First-principles data

Task: estimate the DFT (r2SCAN) result for Sr2Pd3AuAs4 (P-4m2).
Answer: distance between the nearest palladium and arsenic atoms 2.49 angstrom, distance between the nearest gold and arsenic atoms 2.65 angstrom and distance between the nearest strontium and arsenic atoms 3.37 angstrom

Q: What does DFT (r2SCAN) give for the Mg-Au-Ga compound Mg5AuGa4 (P4/mmm, tetragonal)?
A: The perceptual lightness L* is 93, the CIE 1976 a* coordinate is 3, the b* (CIELAB color) is 13 and the C* (CIELAB color) is 13.